When Sc2BiTe (No. 160) is calculated with r2SCAN+rVV10, the ΔE_hull is 99 meV/atom, the atomisation energy per atom is 4.40 eV per atom, the D(E_F) is 0.48 per eV per atom, the bare linear specific-heat coefficient γ_b is 4.56 mJ/(mol K²), the density ρ is 6.72 g/cm^3 and the DFT+SOC formation energy is -1.015 eV per atom.